Q: What does r2SCAN+rVV10 give for Pu4AsBr5 (space group C2/m)?
A: The convex hull distance ΔE_hull is 17 meV per atom, the energy of cohesion is 4.17 eV atom⁻¹, the density of states at the Fermi energy is 1.18 per eV per atom, the bare electronic specific heat coefficient γ is 27.9 mJ/(mol K²), the ρ is 7.95 g cm⁻³ and the formation energy per atom including spin-orbit coupling is -1.575 eV atom⁻¹.

Task: estimate the PBEsol+DMFT result for ordered Hf0.75Ti0.25Te2 (space group R-3m).
Answer: γ 2.256 mJ/(mol K²)

Q: What does r2SCAN give for Rh2Pt (space group Immm)?
A: The convex hull distance ΔE_hull is 2 meV per atom, the energy of cohesion is 5.54 eV atom⁻¹, the density of states at the Fermi energy is 1.52 per eV per atom, the bare electronic specific heat coefficient γ is 10.77 mJ/(mol K²), the ρ is 15.59 g cm⁻³ and the formation energy per atom including spin-orbit coupling is -0.027 eV atom⁻¹.

Q: What does r2SCAN+rVV10 give for Nb2NiTe5 (space group Cmcm)?
A: The convex hull distance ΔE_hull is 8 meV per atom, the energy of cohesion is 4.34 eV atom⁻¹, the density of states at the Fermi energy is 0.24 per eV per atom, the bare electronic specific heat coefficient γ is 4.56 mJ/(mol K²), the ρ is 6.83 g cm⁻³ and the formation energy per atom including spin-orbit coupling is -0.468 eV atom⁻¹.

Task: estimate the r2SCAN result for SrMgRhCu (space group R3m).
Answer: convex hull distance ΔE_hull 74 meV per atom, energy of cohesion 3.42 eV atom⁻¹, density of states at the Fermi energy 0.46 per eV per atom, bare electronic specific heat coefficient γ 4.36 mJ/(mol K²) and ρ 5.11 g cm⁻³

Task: estimate the r2SCAN result for amorphous Fe54Co34Zr12 alloy (remark: a learned potential made the glass; some cells are partly ordered).
Answer: S_vib(300 K) 3.67 k_B per atom and phonon zero-point energy 35.2 meV per atom

Q: What does r2SCAN give for monoclinic YO(OH)?
A: The constant-volume heat capacity (Cv, 50 K) is 7.6 J/(mol K), the constant-volume heat capacity (Cv, 100 K) is 26.4 J/(mol K), the constant-volume heat capacity (Cv, 200 K) is 55.6 J/(mol K), the constant-volume heat capacity (Cv, 298 K) is 70.4 J/(mol K), the constant-volume heat capacity (Cv, 600 K) is 85.2 J/(mol K) and the constant-volume heat capacity (Cv, 1000 K) is 90.0 J/(mol K).

Q: What does r2SCAN give for AgSbO3 (space group C2/m)?
A: The lowest optical phonon frequency at Γ (imaginary shown as negative) is 63.16 cm⁻¹, the average linear CTE at 300 K is 6.939 ×10⁻⁶ K⁻¹, the Grüneisen parameter at 300 K is 0.837, the isobaric heat capacity at 300 K is 96.75 J/(mol K) and the third-law entropy at 298.15 K is 117.25 J/(mol K).

Q: What does r2SCAN give for La7Ag (space group Fm-3m)?
A: The convex hull distance ΔE_hull is 79 meV per atom, the energy of cohesion is 3.79 eV atom⁻¹, the density of states at the Fermi energy is 1.19 per eV per atom, the bare electronic specific heat coefficient γ is 22.48 mJ/(mol K²) and the ρ is 6.68 g cm⁻³.

Q: What does r2SCAN give for ScNbZn17 (space group R3m)?
A: The convex hull distance ΔE_hull is 46 meV per atom, the energy of cohesion is 1.98 eV atom⁻¹, the density of states at the Fermi energy is 0.26 per eV per atom, the bare electronic specific heat coefficient γ is 11.6 mJ/(mol K²) and the ρ is 7.50 g cm⁻³.

Q: What does PBEsol+DMFT give for Ti2TaMoCo12 (space group Fmm2)?
A: The γ is 129.89 mJ/(mol K²).

Q: What does r2SCAN give for Nb2W3Mo2 (space group C2/m)?
A: The convex hull distance ΔE_hull is 18 meV per atom, the energy of cohesion is 6.94 eV atom⁻¹, the density of states at the Fermi energy is 0.45 per eV per atom, the bare electronic specific heat coefficient γ is 7.35 mJ/(mol K²), the ρ is 13.49 g cm⁻³ and the formation energy per atom including spin-orbit coupling is -0.068 eV atom⁻¹.

Task: estimate the r2SCAN result for amorphous W79B21 alloy (remark: a learned potential made the glass).
Answer: S_vib(300 K) 3.74 k_B per atom and phonon zero-point energy 42.0 meV per atom

Q: What does PBEsol+DMFT give for MnCoHfSi2 (space group I-4m2)?
A: The γ is 11.410 mJ/(mol K²).

Task: estimate the r2SCAN, harmonic, at constant volume result for BaTaO3 (space group Pm-3m).
Answer: r2SCAN harmonic phonon heat capacity at 298 K 101.5 J/(mol K)

Task: estimate the r2SCAN result for Ba3InPu2O9 (space group P-3m1).
Answer: convex hull distance ΔE_hull 25 meV per atom, energy of cohesion 5.70 eV atom⁻¹, density of states at the Fermi energy 0.26 per eV per atom, bare electronic specific heat coefficient γ 9.0 mJ/(mol K²), ρ 7.98 g cm⁻³ and formation energy per atom including spin-orbit coupling -3.039 eV atom⁻¹

Q: What does r2SCAN give for Y2Zn2InAl (space group Cm)?
A: The convex hull distance ΔE_hull is 30 meV per atom, the energy of cohesion is 3.39 eV atom⁻¹, the density of states at the Fermi energy is 0.47 per eV per atom, the bare electronic specific heat coefficient γ is 6.66 mJ/(mol K²) and the ρ is 5.77 g cm⁻³.

Task: estimate the r2SCAN result for Ag3Zn12Al (space group P4/mmm).
Answer: convex hull distance ΔE_hull 52 meV per atom, energy of cohesion 1.85 eV atom⁻¹, density of states at the Fermi energy 0.30 per eV per atom, bare electronic specific heat coefficient γ 11.4 mJ/(mol K²) and ρ 7.94 g cm⁻³

Q: What does r2SCAN give for Nb5Ag (space group Cmmm)?
A: The convex hull distance ΔE_hull is 125 meV per atom, the energy of cohesion is 5.71 eV atom⁻¹, the density of states at the Fermi energy is 0.89 per eV per atom, the bare electronic specific heat coefficient γ is 12.60 mJ/(mol K²) and the ρ is 8.88 g cm⁻³.

Q: What does PBEsol+DMFT give for DyRuAsO (space group P4/nmm)?
A: The γ is 2.636 mJ/(mol K²).

Task: estimate the r2SCAN result for CoTi2Te4 (space group C2/m).
Answer: convex hull distance ΔE_hull 71 meV per atom, energy of cohesion 3.95 eV atom⁻¹, density of states at the Fermi energy 0.54 per eV per atom, bare electronic specific heat coefficient γ 8.89 mJ/(mol K²), ρ 6.64 g cm⁻³ and formation energy per atom including spin-orbit coupling -0.630 eV atom⁻¹

Task: estimate the PBEsol+DMFT result for Co2Ag3Al3 (space group P4/mmm) (at 10 GPa).
Answer: γ 17.184 mJ/(mol K²)

Q: What does r2SCAN give for BaAg4Al4 (space group P42/nmc)?
A: The convex hull distance ΔE_hull is 45 meV per atom, the energy of cohesion is 3.27 eV atom⁻¹, the density of states at the Fermi energy is 0.40 per eV per atom, the bare electronic specific heat coefficient γ is 8.46 mJ/(mol K²) and the ρ is 6.12 g cm⁻³.

Task: estimate the r2SCAN result for Y2(CO3)3 (space group I213).
Answer: equilibrium volume at 300 K 13.67 A^3/atom, mass density at 300 K 3.10 g cm⁻³, B_static 70 GPa, modulus of hydrostatic compression at a temperature of 0 K 69 GPa, modulus of hydrostatic compression at a temperature of 300 K 69 GPa and isobaric heat capacity at 300 K 216 J/(mol K)